Calculated properties

* Th2SrBaRb4O8 [C2/m, monoclinic]: DFT-r2SCAN volume of the conventional unit cell 645.4 Å³, number of atoms in the cell 32
* YCaIO6 [P-31c, trigonal]: DFT-r2SCAN volume of the conventional unit cell (Z = 2) 252.7 Å³, volume per atom 14.04 Å³
* Sm2NiZnO6 [C2/m]: PET-OMat-S (machine-learned potential) conventional cell volume (20 atoms) 227.7 Å³, volume per atom 11.38 Å³
* GaAl3N2As2 [Fmm2, orthorhombic]: PET-OMat-S (machine-learned potential) unit cell volume 522.1 Å³, number of formula units Z 4, volume per atom 16.32 Å³
* In4Cu4AgPd3 [P3m1, trigonal]: PET-OMat-S (machine-learned potential) unit cell volume 197.3 Å³, number of atoms in the cell 12
* BeCd2MgTe4 [I-4, tetragonal]: r2SCAN+rVV10 conventional cell volume 492.2 Å³, number of atoms in the cell 16
* EuCrO4(OH) [P21/c]: DFT-r2SCAN volume of the conventional unit cell (Z = 8) 798.1 Å³, volume per atom 12.47 Å³
* In4SbP3 [P-43m, cubic]: DFT-PBEsol conventional cell volume 220.5 Å³, number of formula units Z 1
* InAu2 [P6_3/mmc, hexagonal]: DFT-PBE cell volume 118.2 Å³, number of formula units Z 2
* Y2Se3 [C2/c, monoclinic]: DFT-r2SCAN unit cell volume (Z = 4) 578.8 Å³, volume per atom 28.94 Å³
* CdHgSr4Ge2 [R-3m, rhombohedral]: SevenNet-l3i5 (machine-learned potential) volume of the unit cell (hexagonal axes) 731.1 Å³, number of formula units Z 3, volume per atom 30.46 Å³
* Sc3O [R-3c, rhombohedral]: DFT-PBEsol conventional cell volume (hexagonal axes) 413.3 Å³, number of formula units Z 6, volume per atom 17.22 Å³
* 2H-GaCuO2 [P63/mmc]: DFT-r2SCAN cell volume V (Z = 2) 87.76 Å³
* Tl2GeF6 [R-3m]: DFT-r2SCAN unit cell volume (hexagonal axes, Z = 9) 1355 Å³
* LaCoNiAs2 [F222]: DFT-HSE06 (remark: doubtful) unit cell volume (20 atoms) 354.0 Å³
* AlGa3PAs3 [Pmm2, orthorhombic]: PET-OMAD-S (machine-learned potential) unit-cell volume 176.7 Å³, number of formula units Z 1